Zn2Ba4Sb3P [Cm] was studied in GGA-PBEsol, where its B_0 equals 37 GPa.
Within r2SCAN meta-GGA, Ti6MoZn5 [Cmmm] is found to have a B_0 of 132 GPa.
Within GGA-PBEsol, Pb2Hf3B4 [P-6m2] is found to have a B_0 of 96 GPa.
Within r2SCAN meta-GGA, LuB2C [Pbam] is found to have a B_0 of 195 GPa.
Cu15Rh2Sr2 [R-3m] was studied in r2SCAN meta-GGA, where its B_0 equals 111 GPa.
SnAu2Sb [R-3m] was studied in r2SCAN meta-GGA, where its B_0 equals 87 GPa.
Within r2SCAN meta-GGA, Pd2V [Immm] is found to have a B_0 of 179 GPa.
Within r2SCAN meta-GGA, Zn3Au2Ca [P6/mmm] is found to have a B_0 of 91 GPa.
Within r2SCAN meta-GGA, Ni2MgY2 [P4/mbm] is found to have a B_0 of 74 GPa.
Ti5Li2N7 [C2/m] was studied in r2SCAN meta-GGA, where its B_0 equals 232 GPa.
Ni4Nb4SiGe3 [I4mm] was studied in GGA-PBEsol, where its B_0 equals 208 GPa.
AlGaO3 [R3c] was studied in r2SCAN meta-GGA, where its B_0 equals 246 GPa.
Bi2CaO4 [C2/m] was studied in r2SCAN+rVV10, where its B_0 equals 56 GPa.
Within DFT-LDA, ZrGe [Pnma] is found to have a B_0 of 144 GPa.
Within r2SCAN+rVV10, La6GeSe5 [C2/m] is found to have a B_0 of 72 GPa.
IrSrBaSi [R3m] was studied in r2SCAN+rVV10, where its B_0 equals 30 GPa.
CuAg3 [Pmm2] was studied in GGA-PBEsol, where its B_0 equals 126 GPa.
Within MACE-MPA-0 (machine-learned potential), Ni4TaHf3 [P4/mmm] is found to have a B_0 of 140 GPa.
Within r2SCAN+rVV10, BaAg2HfSe4 [I222] is found to have a B_0 of 37 GPa.
Within r2SCAN+rVV10, SrPS4 [P-1] is found to have a B_0 of 27 GPa.
Within r2SCAN+rVV10, Sb8Se3S9 [P-1] is found to have a B_0 of 29 GPa.
Within GGA-PBEsol, ZnHgMgS3 [Imm2] is found to have a B_0 of 65 GPa.
Pt6PdHf [P4/mmm] was studied in r2SCAN meta-GGA, where its B_0 equals 248 GPa.
Within r2SCAN+rVV10, B2 RhY [Pm-3m] is found to have a B_0 of 121 GPa.